Calculated properties

Calculations on ZnBaSe2 [Pnma] with r2SCAN+rVV10 yield a magnitude of the Zn quadrupole coupling constant of 16.2 MHz and a highest NQR transition frequency for Zn of 4.86 MHz. With r2SCAN+rVV10, we obtain for In2TaNb2S6 [R32] an unscreened Drude plasma frequency ħω_p of 2.15 eV, a minimum unscreened ħω_p over polarizations of 0.61 eV, a lowest plasmon frequency of 19.66 eV, a percentage of solar radiation absorbed by an opaque slab of 64 %, a T_vis of a 10 nm film of 44 % and a spectral width of the indefinite-permittivity range of 0.27 eV. With r2SCAN+rVV10, we obtain for Ag3NpBr8 [R-3m] a spontaneous magnetization of 0.067 T and a P(E_F) of 96 %. With r2SCAN+rVV10, we obtain for BaLaAuTe2Se [Cmcm] an electron effective mass along the a axis of 0.41 m_0, an electron effective mass along the c axis of 0.83 m_0 and an effective electron mass in the b direction of 0.92 m_0. With vdW-DF3-opt2, we obtain for ZrSSe [Pmn2_1] (fixed TiSSe cell) an electronic density of states near the Fermi level (within about 0.4 eV) of 0.208 states/eV per atom. With r2SCAN with spin–orbit coupling, we obtain for mobile electrons in B6C [R-3m] (remark: The undoped crystal's own electrons and holes change the coefficient by 10 μV/K or more up to 10²⁰ per cm³ at 300 K, up to 10²⁰ at 600 K and up to 10²¹ at 900 K, and the second set's often at heavier doping and lower temperature too. Those values, of which some even have their sign reversed, hang on the overlap, and on giving electrons and holes the same relaxation time. r2SCAN can close a real gap) a peak relaxation-time-normalized power factor at room temperature of 1.4 ×10¹⁰ W/(m K² s), a peak relaxation-time-normalized power factor at 600 K of 3.9 ×10¹⁰ W/(m K² s) and a peak relaxation-time-normalized power factor at 900 K of 4.5 ×10¹⁰ W/(m K² s). Calculations on the H interstitial (H_{i}) in ScGeSbO6 [P4_2nm] (in the growth regime where the defect forms most readily) with r2SCAN with HSE06 band edges (remark: further charges may be stable) yield an E_form (E_F at midgap) of 0.04 eV. Calculations on ScMg4Cu5 [P4/mmm] with r2SCAN meta-GGA yield a bare plasma frequency ω_pl of 6.46 eV, an RMS Fermi velocity of 8.20 ×10⁵ m/s, a ρ_0 × λ of 10.1 ×10⁻¹⁶ Ω m², a smallest principal plasma frequency of 5.95 eV, a plasma frequency along the direction where it is highest of 6.70 eV and a ρλ product along the best axis of 9.29 ×10⁻¹⁶ Ω m². Calculations on MoVTe4 [P-6m2] with GW (G₀W₀@r2SCAN) (remark: doubtful) yield a theoretical E_gap of 0.2 eV. Calculations on Ge replacing As (GeAs) in RuTaAs [F-43m] (in the growth regime where the defect forms most readily) with r2SCAN with HSE06 band edges yield an E_form (E_F at midgap) of 0.34 eV. With r2SCAN meta-GGA, we obtain for Sc4RhAg3 [P4/mmm] a rhodium electric field gradient (V_zz) of -0.76 ×10²¹ V/m² and an asymmetry parameter η of the Rh EFG tensor of 0.00. Calculations on holes in Cu2MgSiSe4 [Pmn21] with r2SCAN with spin–orbit coupling yield a peak relaxation-time-normalized power factor at room temperature of 6.8 ×10¹⁰ W/(m K² s), a peak relaxation-time-normalized power factor at 600 K of 24 ×10¹⁰ W/(m K² s) and a peak relaxation-time-normalized power factor at 900 K of 38 ×10¹⁰ W/(m K² s). With PET-MAD-S 1.6 (machine-learned potential), we obtain for ordered Hf0.875Zr0.125Si [Cm] a polycrystalline shear wave velocity of 3.070 km s⁻¹ and a Debye temperature from elastic wave velocities of 393.7 K. Calculations on a neutral Ti vacancy in Ti5Se4 [I4/m] (site 8h at 0.31 0.38 0, Ti-rich) with r2SCAN meta-GGA yield a formation energy E_f of 1.2 eV. With r2SCAN meta-GGA, we obtain for PtTi3C [Cmcm] an average QTAIM charge of Ti of 1.43 e, an average QTAIM charge of Pt of -2.17 e and an average QTAIM charge of C of -2.11 e. With r2SCAN meta-GGA, we obtain for the (110) surface plane of CdAg2SiSeS3 [Cm] (a half-occupied layer of Cd termination above S, from the bulk band edges) a surface ionization energy of 5.7 eV. Calculations on Hf4Os3Zn [R-3m] with r2SCAN meta-GGA yield a modulus of elasticity in shear of 95 GPa and a Young modulus of 246 GPa. Calculations on CdSiF6 [R-3] with r2SCAN meta-GGA yield a frequency of the lowest Γ-point optical mode (negative values denote imaginary frequencies) of 122.7 cm-1, a mean electronic dielectric constant ε_∞ of 2.113, an orientationally averaged refractive index in the long-wavelength limit of 1.454 and an extraordinary minus ordinary refractive index of 0.008. Calculations on ZnRuLa4 [F-43m] with r2SCAN meta-GGA yield an unscreened Drude plasma frequency ħω_p of 1.52 eV, a lowest plasmon frequency of 10.66 eV, a −ε′/ε″ (633 nm) of 0.35, a percentage of solar radiation absorbed by an opaque slab of 35 %, a T_vis of a 10 nm film of 21 % and a mean ε2 over 800–2500 nm (interband only, no Drude term) of 60. With r2SCAN+U, we obtain for CaMnO3 [Pnma] (at 600 K) a lattice contribution to the thermal conductivity of 4.5 W/(m K), a κ_lat without phonon-isotope scattering of 4.6 W/(m K), a lattice thermal conductivity at a grain size of 100 nm of 3.8 W/(m K), a lattice thermal diffusivity of 1.2 mm²/s, a constant-volume volumetric heat capacity ρc_v of 3.73 MJ/(m³ K) and an anharmonic phonon linewidth as a percentage of phonon frequency (weighted by heat capacity) of 3.9. With r2SCAN meta-GGA, we obtain for a single barium impurity atom in Pt (remark: it replaces Pt) a heat of solution ΔH_sol from the pure element of 1.45 eV, a solution energy at the solubility limit of 4.85 eV, a volume change of 15.4 Å³ per solute atom and a strongest solute–vacancy binding energy among neighboring sites of 1.33 eV. With r2SCAN with HSE06 band edges, we obtain for Co replacing Sn (CoSn) in orthorhombic SnMgN2 (Δμ from equilibrium with the host's decomposition products) an energy of formation for net charge +3 with the electron chemical potential at the VBM of 1.59 eV, an energy of formation for net charge +2 with the electron chemical potential at the VBM of 1.20 eV, an energy of formation for net charge +1 with the electron chemical potential at the VBM of 1.35 eV, an energy of formation for net charge 0 with the electron chemical potential at the VBM of 2.38 eV, an energy of formation for net charge -1 with the electron chemical potential at the VBM of 4.16 eV and an energy of formation for net charge -2 with the electron chemical potential at the VBM of 7.19 eV. Calculations on Nb3Si [I-4] (absolute temperature 600 K) with r2SCAN meta-GGA yield a median phonon MFP for thermal transport of 29 nm, a median velocity of the phonons responsible for heat conduction of 3.0 km s⁻¹ and a τ_median of heat-conducting phonons of 9.4 ps. With r2SCAN+rVV10, we obtain for RbTl5Br6 [C2/m] an occupied Br 4p band centre relative to the VBM of -1.80 eV. Calculations on AcCsSeTe [R3m] with BEEF-vdW yield a frequency of the lowest Γ-point optical mode (negative values denote imaginary frequencies) of 44.74 cm-1. With r2SCAN meta-GGA, we obtain for the (010) surface plane of RhNi4La [Cmmm] (Ni termination above 2 Ni) a WF of 4.9 eV. Calculations on the (100) surface of MgO [Fm-3m] (ending in MgO over MgO, from the bulk band edges) with r2SCAN meta-GGA yield a surface EA of -0.2 eV. In the lab, MgO (Fm-3m) shows a surface electron affinity of 1 eV. With r2SCAN+rVV10, we obtain for GdUTe4 [Imm2] a magnitude of the Gd spin magnetic moment with spin-orbit coupling of 7.04 Bohr magnetons and a magnitude of the U spin magnetic moment with spin-orbit coupling of 2.18 Bohr magnetons. Calculations on YAsTe [Pnma] with r2SCAN with spin–orbit coupling (remark: The undoped crystal's own electrons and holes change the coefficient by 10 μV/K or more up to 10²¹ per cm³ at 300 K, up to 10²¹ at 600 K and up to 10²¹ at 900 K, and the second set's often at heavier doping and lower temperature too. Those values, of which some even have their sign reversed, hang on the overlap, and on giving electrons and holes the same relaxation time. r2SCAN can close a real gap. HSE06 gives these bands no gap) yield an intrinsic thermopower at room temperature of -5 μV K⁻¹, an intrinsic thermopower at 600 K of -23 μV K⁻¹ and an intrinsic thermopower at 900 K of -39 μV K⁻¹. With r2SCAN+U, we obtain for Ba3MgW2O9 [C2] (remark: without LO-TO splitting) a highest-frequency Γ mode without LO–TO splitting of 789 cm-1. With r2SCAN+rVV10, we obtain for R-3m Bi3Se4(0001) on Fm-3m Ir2P(111) a work of separation W_sep of 1.61 J/m2, a smallest cross-interface atomic separation of 2.44 Å and a contact potential of 0.0252 eV. With r2SCAN+rVV10, we obtain for ZnCuNiLiSb2 [P4/nmm] a modulus of elasticity in shear of 33 GPa and a Young modulus of 86 GPa.